Zn0.875Cd0.125S0.5625Te0.4375/CdxMg1−xS (x = 0.1875) heterostructure on a (001) GaAs substrate
functional: HSE06 + spin-orbit coupling
conduction-band offset (Cd0.1875Mg0.8125S minus Zn0.875Cd0.125S0.5625Te0.4375): 0.009 eV
valence-band offset (Zn0.875Cd0.125S0.5625Te0.4375 minus Cd0.1875Mg0.8125S): 1.921 eV
computed band gap Eg of Zn0.875Cd0.125S0.5625Te0.4375: 1.960 eV
computed band gap Eg of Cd0.1875Mg0.8125S: 3.889 eV

In0.125Ga0.875As0.4375P0.5625/AlAs1−xPx (x = 0.875) heterostructure on a (001) Al0.375Ga0.625P substrate
functional: HSE06 + spin-orbit coupling
conduction-band offset (AlAs0.125P0.875 minus In0.125Ga0.875As0.4375P0.5625): -0.560 eV
valence-band offset (In0.125Ga0.875As0.4375P0.5625 minus AlAs0.125P0.875): 0.878 eV
computed band gap Eg of In0.125Ga0.875As0.4375P0.5625: 1.777 eV
computed band gap Eg of AlAs0.125P0.875: 2.095 eV

AlxGa1−xP (x = 0.4375)/AlP heterostructure on a (001) Al0.4375Ga0.5625P substrate
functional: HSE06 + spin-orbit coupling
conduction-band offset (AlP minus Al0.4375Ga0.5625P): -0.350 eV
valence-band offset (Al0.4375Ga0.5625P minus AlP): 0.340 eV
computed band gap Eg of Al0.4375Ga0.5625P: 2.23 eV
computed band gap Eg of AlP: 2.22 eV

Si0.03125Ge0.96875/Si0.3125Ge0.59375Sn0.09375 on Si0.03125Ge0.96875(001)
functional: HSE06 + spin-orbit coupling
conduction-band offset (Si0.3125Ge0.59375Sn0.09375 minus Si0.03125Ge0.96875): 0.0183 eV
valence-band offset (Si0.03125Ge0.96875 minus Si0.3125Ge0.59375Sn0.09375): 0.0769 eV
computed band gap Eg of Si0.03125Ge0.96875: 0.746 eV
computed band gap Eg of Si0.3125Ge0.59375Sn0.09375: 0.841 eV